First-principles data

crystal  space group  functional  remark  result
GeNbSiTi  Pmm2  PET-MAD-S 1.6 (machine-learned potential)  doubtful: it relaxed to a cell whose proportions differ from the given one's by over 8%  unit-cell volume (4 atoms) 64.33 Å³
CuF8Mg2  C2/m  r2SCAN  -  cell volume V (Z = 2) 238.0 Å³; volume per atom 10.82 Å³
In4Ni3PdSr4  Pm  PBEsol  -  volume of the conventional unit cell (12 atoms) 274.7 Å³
Si7Sn  R3m  PBEsol  -  cell volume V (hexagonal axes) 517.8 Å³; number of atoms in the cell 24
MgSe4Sn2Sr  Cmmm  LDA  -  unit cell volume (Z = 2) 398.2 Å³
AsInTe3  R3m  r²SCAN+rVV10  -  conventional cell volume (hexagonal axes, Z = 3) 445.9 Å³
CaSSe3Sr  Aem2  r2SCAN  -  unit cell volume (24 atoms) 607.5 Å³
thorite (O4SiTh)  -  r2SCAN  -  cell volume (24 atoms) 323.5 Å³
Zn2GeP2Br2  C2  PBE  -  unit-cell volume (14 atoms) 359.8 Å³
In2Mg3Mn3  C2  PBE  -  unit-cell volume 600.0 Å³; number of atoms in the cell 32; volume per atom 18.75 Å³
Ba6BiP3  P21/m  HSE06  -  unit cell volume (Z = 2) 813.8 Å³; volume per atom 40.69 Å³
Pb5STe4  I4/mmm  PET-MAD-S 1.6 (machine-learned potential)  -  volume of the conventional unit cell 670.0 Å³; number of formula units Z 2
N2S3Cl  C2/m  r²SCAN+rVV10  -  conventional cell volume 449.3 Å³; number of atoms in the cell 24
C2V2Zr  R-3m  PET-OMAD-S (machine-learned potential)  -  volume of the conventional unit cell (hexagonal axes, 15 atoms) 172.1 Å³
Mg2Si  Fm-3m  PBEsol  -  unit-cell volume (Z = 4) 252.9 Å³; volume per atom 21.08 Å³
F6KLiZr  P312  PBEsol  -  cell volume V (Z = 1) 144.5 Å³
NZr  P63/mmc  PBE  -  unit cell volume (Z = 2) 48.15 Å³
Bi2CdO4  P42/mbc  r²SCAN+rVV10  -  cell volume (28 atoms) 500.6 Å³
S3SeTe2Zn6  P3m1  LDA  -  unit cell volume 259.3 Å³; number of atoms in the cell 12; volume per atom 21.61 Å³
CdILiSe  R3m  PET-OMat-S (machine-learned potential)  -  cell volume V (hexagonal axes) 375.1 Å³; number of atoms in the cell 12
VPt8  I4/mmm  r2SCAN  -  unit cell volume 269.4 Å³; number of atoms in the cell 18
In5LaY4  P4/mmm  r2SCAN  -  conventional cell volume 273.4 Å³; number of formula units Z 1; volume per atom 27.34 Å³
CsCl-type RuV  -  r2SCAN  -  volume of the conventional unit cell (2 atoms) 26.74 Å³
Te4V2Zr  C2/m  PBEsol  not the ground state  unit-cell volume (14 atoms) 340.9 Å³
SiO2  P6222  CHGNet 0.3.0 (machine-learned potential)  -  unit cell volume (Z = 3) 126.5 Å³
NiRh3Al8  Pm-3m  PET-OMat-S (machine-learned potential)  -  cell volume 197.8 Å³; number of atoms in the cell 12
H4Mg3O  Cmcm  r²SCAN+rVV10  -  unit cell volume (Z = 4) 351.4 Å³
BaMoO3  Cmcm  MACE-MPA-0 (machine-learned potential)  -  conventional cell volume 293.9 Å³; number of atoms in the cell 20
double perovskite Ba2LiO6Re  -  MACE-MPA-0+D3(BJ) (machine-learned potential)  -  unit cell volume (40 atoms) 542.7 Å³
Al2C3Zr5  R-3m  PET-MAD-S 1.6 (machine-learned potential)  -  unit cell volume (hexagonal axes) 497.1 Å³; number of formula units Z 3
Li4Ni3AlO8  C2/m  r2SCAN  -  conventional cell volume (32 atoms) 263.7 Å³
CuIrMoW  Pmm2  r2SCAN  -  cell volume V 57.41 Å³; number of atoms in the cell 4